formula; system; theory; remark; result
Al50N50 glass; nickel dopant on an aluminum site, arithmetic mean over sites; hybrid DFT (HSE06); "this method failed its lab check in oxides; a learned potential made the glass; only 2 of 6 sites gave a value"; U_eff = E(q+1) + E(q−1) − 2E(q) at q = 0 0.98 eV
Al25Hf12.5O62.5 glass; iron dopant on an aluminum site, arithmetic mean over sites; hybrid DFT (HSE06); "this method failed its lab check; a learned potential made the glass"; "U_eff = E(q+1) + E(q−1) − 2E(q) at q = 0 2.69 eV; U_eff = E(q+1) + E(q−1) − 2E(q) at q = -1 1.93 eV"